With PBEsol, with HSE06's band energies, we obtain for Ba2PCl (space group R-3m) (carriers: holes) (remark: not converged) a hole mobility along the highest-mobility axis (full matrix elements) of 1 cm²/Vs and a basal-plane hole mobility (tetragonal, trigonal or hexagonal crystal) of 1 cm²/Vs.